r2SCAN+U predicts that Rb6NiSi2O8 (P-1) has a nearest neighbours (Si–O) of 1.62 Å, a nearest neighbours (Ni–O) of 1.90 Å and a nearest neighbours (Rb–O) of 2.74 Å.
DFT (r2SCAN) gives Ca15Ti15Tc2O48 (P1) a volume of 11 Å³ per atom.
hybrid DFT (HSE06) predicts that V3SBr6Cl (Cm) has a sizes of the largest moments within atomic spheres (V) of 1.82 μB.
r2SCAN+rVV10 gives a film of LaRh (010) on Fe3Si (100) a work of separation of 2.70 J/m², a shortest distance across of 2.62 Å and a contact potential of -1.42 eV.